r2SCAN+rVV10 predicts that CuKSe [P6_3/mmc, no. 194] has a κL along a at 300 K (BTE, r2SCAN) of 4.05 W m⁻¹ K⁻¹, a κph(300 K) parallel to b from the Peierls–Boltzmann equation at the r²SCAN level of 4.05 W m⁻¹ K⁻¹, a c-axis lattice thermal conductivity at 300 K from the Boltzmann transport equation with r2SCAN of 1.73 W m⁻¹ K⁻¹, a phonon MFP at 50% of cumulative κL at 300 K from the Boltzmann transport equation with r2SCAN of 23.2 nm, an isotopically pure average lattice thermal conductivity at 300 K (r2SCAN, BTE) of 3.32 W m⁻¹ K⁻¹ and a four-phonon contribution to the total scattering rate of heat-carrying phonons at 300 K (BTE, r2SCAN) of 11.8 %.